First-principles data

Q: What does SevenNet-l3i5 (machine-learned potential) give for orthorhombic CrB (+2.4% [100]/[010] shear strain)?
A: The lowest optical phonon frequency at Γ (imaginary shown as negative) is 194.7 1/cm.

Task: estimate the r2SCAN meta-GGA result for Sc₆Ge₂Te₃Se (C2/m, no. 12).
Answer: dNN(Sc–Ge) 2.66 Å, dNN(Sc–Se) 2.77 Å and dNN(Sc–Te) 2.95 Å

Q: What does r2SCAN+rVV10 give for C9H11Cl3N2O5 (P-1)?
A: The carbon 2p occupation number per atom is 2.6, the DOS-weighted average of E − E_VBM over occupied C 2p states is -4.58 eV, the hydrogen 1s occupation number per atom is 0.6, the DOS-weighted average of E − E_VBM over occupied H 1s states is -5.72 eV, the oxygen 2p occupation number per atom is 4.6 and the DOS-weighted average of E − E_VBM over occupied O 2p states is -3.09 eV.

Q: What does r2SCAN meta-GGA give for Sr₂CaPd₃As₄ (P4̄m2, no. 115)?
A: The zz component of the Sr electric-field-gradient tensor in its principal axis system is 2.32 ×10²¹ V/m², the strontium electric field gradient (EFG) asymmetry parameter is 0.03, the modulus of the strontium nuclear quadrupole coupling e²Qq/h is 17.1 MHz, the highest NQR transition frequency for Sr is 2.85 MHz, the zz component of the Ca electric-field-gradient tensor in its principal axis system is 0.18 ×10²¹ V/m² and the calcium electric field gradient (EFG) asymmetry parameter is 0.00.

Q: What does r2SCAN meta-GGA give for Sc10Ge3Te3 (P-62m)?
A: The ΔEf is -0.92 eV atom⁻¹.

Q: What does r2SCAN with HSE06 band edges give for N_O in scheelite-type ZrGeO₄?
A: The 300 K emission peak width (FWHM) for capture of a CBM electron by the 0 charge state is 0.67 eV.

Q: What does r2SCAN+rVV10 shifted to the HSE06 gap give for Y₂GeSe₄ (Fd3̄m, no. 227)?
A: The refractive index in the long-wavelength limit is 3.00, the high-frequency dielectric constant is 9.03, the n(589 nm) is 2.70, the photon energy at which the direct absorption coefficient reaches 1 μm⁻¹ is 1.65 eV, the calculated optical absorption onset relative to Eg is 0.01 eV and the photon energy at which the direct absorption coefficient reaches 10 μm⁻¹ is 1.67 eV.

Task: estimate the r2SCAN meta-GGA result for orthorhombic WB (T = 600 K).
Answer: upper cut-off frequency enclosing 50% of the integrated spectral thermal conductivity κ(ω) for 100 nm grains 117 1/cm and upper cut-off frequency enclosing 90% of the integrated spectral thermal conductivity κ(ω) for 100 nm grains 179 1/cm

Task: estimate the DFT (PBEsol) result for Ag₆BiPS₆ (R3, no. 146).
Answer: V/N 21.0 A^3/atom

Task: estimate the r2SCAN+rVV10 with HSE06 band edges result for a ZrO₂(001) [P4₂/nmc]/SrSiO₃(111̄) [C2/c] heterostructure.
Answer: hole barrier from the film into the substrate 0.130 eV and electron barrier from the substrate into the film -0.635 eV

Task: estimate the r2SCAN+rVV10 result for a (101) slab of chalcopyrite ZnGeSb₂ (half a layer of Sb termination above Zn, Sb and Ge).
Answer: out-of-plane displacement of outer antimony atoms (positive away from the slab centre) -0.18 Å

Task: estimate the r2SCAN with spin–orbit coupling result for electrons in Cu2HgGeSe2S2 (Fmm2) (remark: The undoped crystal's own electrons and holes change the coefficient by 10 μV/K or more up to 10¹⁸ per cm³ at 600 K and up to 10¹⁹ at 900 K, and the second set's often at heavier doping and lower temperature too. Those values hang on the gap, and on giving electrons and holes the same relaxation time. r2SCAN usually makes a gap too narrow. HSE06 gives these bands a gap of 0.81 eV).
Answer: Seebeck coefficient at 900 K and a carrier concentration of 1e+18 cm⁻³ -105 uV/K, Seebeck coefficient at 900 K and a carrier concentration of 1e+19 cm⁻³ -138 uV/K and Seebeck coefficient at 900 K and a carrier concentration of 1e+20 cm⁻³ -133 uV/K

Task: estimate the HSE06 hybrid DFT result for Li2CdSnTe4 (I-4).
Answer: calculated band gap 1.82 eV

Task: estimate the r2SCAN meta-GGA result for V_Ca× in breyite (CaSiO₃) (Wyckoff position 2i (0.41, 0.77, 0.35), Ca-rich limit).
Answer: net magnetic moment change Δμ 0.0 Bohr magnetons

Q: What does r2SCAN with spin–orbit coupling give for SrTeS₃ (Pnma, no. 62)?
A: The valence-band spin-splitting energy is 0.00 meV, the VB spin-splitting coefficient α is 0.00 eV Å, the conduction-band spin splitting is 0.00 meV and the conduction-band spin-splitting coefficient α is 0.00 eV Å.

Task: estimate the r2SCAN+rVV10 result for TaHTeSe (R3m).
Answer: in-plane (ab) electron effective mass 0.54 mₑ and me*[001] 0.48 mₑ

Q: What does r2SCAN+U give for Ba2VO4 (P21/c)?
A: The ΔEf is -2.96 eV atom⁻¹.

Task: estimate the r2SCAN+U result for PbFe₂(AsO₄)₂(OH)₂ (C2/m, no. 12).
Answer: calculated smallest valence-to-conduction band separation at the same k-point 2.32 eV and calculated fundamental gap including spin–orbit effects 2.27 eV

Task: estimate the r2SCAN+rVV10 with HSE06 band edges result for an Ag₂SO₄(011) [Fddd]/CuGaSe₂(110) [I4̄2d] heterostructure.
Answer: hole barrier from the film into the substrate -1.62 eV and electron barrier from the substrate into the film 0.183 eV

Task: estimate the HSE06 with spin–orbit coupling result for MgHg2Cd2Se5 (I-4m2).
Answer: intrinsic S at 600 K -591 uV/K and intrinsic S at 900 K -391 uV/K

Task: estimate the vdW-DF-C09 result for VSn₂Se₆ (C2/m, no. 12) (+1% [010] uniaxial strain).
Answer: net magnetic moment μ 0.13 μB/atom

Task: estimate the r2SCAN meta-GGA result for Mn₅NiRh₄ (P4/mmm, no. 123).
Answer: dNN(Mn–Ni) 2.57 Å and dNN(Mn–Rh) 2.61 Å

Task: estimate the r2SCAN meta-GGA result for MnNi₉Si₂ (P4/mmm, no. 123).
Answer: zz component of the Mn electric-field-gradient tensor in its principal axis system 0.68 ×10²¹ V/m², manganese electric field gradient (EFG) asymmetry parameter 0.00, modulus of the manganese nuclear quadrupole coupling e²Qq/h 5.41 MHz, highest NQR transition frequency for Mn 1.62 MHz, zz component of the Si electric-field-gradient tensor in its principal axis system -0.10 ×10²¹ V/m² and silicon electric field gradient (EFG) asymmetry parameter 0.00

Q: What does HSE06 hybrid DFT give for Hf₃Pb (Pm3̄m, no. 221)?
A: The calculated band gap is 0.00 eV.

Task: estimate the PET-MAD-S 1.6 (machine-learned potential) result for PtAu₄Mg₄ (I4/mmm, no. 139).
Answer: V/N 17.1 A^3/atom

Task: estimate the r2SCAN+U+rVV10 result for MgMn₅FeO₁₂ (P1, no. 1).
Answer: elastic modulus c45 -0.4 GPa, elastic modulus c46 4.3 GPa and elastic modulus c56 0.0 GPa

Q: What does DFT (PBEsol) give for LiAlO₂ (R3̄m, no. 166)?
A: The ΔEf is -2.61 eV atom⁻¹.
When LiAlO2 (phase not stated) is measured, the formation enthalpy is -284.5 kcal/mol.

Task: estimate the r2SCAN meta-GGA result for La₆Mg₂N (Fm3̄m, no. 225).
Answer: reflectivity for light of wavelength 450 nm 49 %, reflectivity for light of wavelength 550 nm 63 %, reflectivity for light of wavelength 633 nm 64 % and reflectivity for light of wavelength 650 nm 66 %

Q: What does r2SCAN with HSE06 band edges give for Si on Ga's site in wurtzite GaP (P63mc) (remark: further charges may be stable)?
A: The trap level Et − Ev (+1/−1) is 2.10 eV and the trap depth Ec − Et (+1/−1) is 0.07 eV.

Q: What does HSE06 hybrid DFT give for Sn_Te in TeO₂ (C2/c, no. 15) (remark: further charges may be stable)?
A: The trap level Et − Ev (0/−1) is 1.94 eV, the trap depth Ec − Et (0/−1) is 1.83 eV, the trap level Et − Ev (−1/−2) is 2.48 eV and the trap depth Ec − Et (−1/−2) is 1.29 eV.

Q: What does r2SCAN meta-GGA give for Ti₂TaSn (P4/mmm, no. 123)?
A: The elastic modulus c11 is 191 GPa, the elastic modulus c12 is 132 GPa, the elastic modulus c13 is 95.1 GPa, the elastic modulus c33 is 228 GPa, the elastic modulus c44 is 90.3 GPa and the elastic modulus c66 is 78.9 GPa.

Task: estimate the r2SCAN meta-GGA result for CsKCdF₄ (I4mm, no. 107).
Answer: electron effective mass for density of states calculations 0.52 mₑ, effective density of states at the conduction band edge at 300 K 9.4e+18 per cm³, energy separation to the next conduction band 2.70 eV, effective mass of holes 3.0 mₑ, valence band DOS mass 12 mₑ and effective valence band density of states (300 K) 1.1e+21 per cm³